According to r²SCAN, ZrCu₂P₂ (Cmcm, orthorhombic) has a reflectance (λ = 450 nm) of 50 %, a reflectance (λ = 550 nm) of 54 %, a reflectance (λ = 633 nm) of 55 % and a reflectance (λ = 650 nm) of 55 %.
At the r²SCAN level, RuZn₃ (I4/mmm, tetragonal) shows a reflectance (λ = 450 nm) of 41 %, a reflectance (λ = 550 nm) of 46 %, a reflectance (λ = 633 nm) of 48 % and a reflectance (λ = 650 nm) of 49 %.
According to r²SCAN, Cu3GaS4 (I-42m) has a reflectance (λ = 450 nm) of 8 %, a reflectance (λ = 550 nm) of 5 %, a reflectance (λ = 633 nm) of 16 % and a reflectance (λ = 650 nm) of 30 %.
According to r²SCAN, CaNiGe₃ (I4mm, tetragonal) has a reflectance (λ = 450 nm) of 58 %, a reflectance (λ = 550 nm) of 56 %, a reflectance (λ = 633 nm) of 54 % and a reflectance (λ = 650 nm) of 53 %.
At the r²SCAN level, TaRhB₂ (Pnma, orthorhombic) shows a reflectance (λ = 450 nm) of 51 %, a reflectance (λ = 550 nm) of 57 %, a reflectance (λ = 633 nm) of 59 % and a reflectance (λ = 650 nm) of 58 %.
At the r²SCAN level, TaCo₄B₂ (Cmmm, orthorhombic) shows a reflectance (λ = 450 nm) of 59 %, a reflectance (λ = 550 nm) of 58 %, a reflectance (λ = 633 nm) of 61 % and a reflectance (λ = 650 nm) of 62 %.
According to r²SCAN, HfTi₅Mn₄ (P4/mmm, tetragonal) has a reflectance (λ = 450 nm) of 48 %, a reflectance (λ = 550 nm) of 47 %, a reflectance (λ = 633 nm) of 49 % and a reflectance (λ = 650 nm) of 49 %.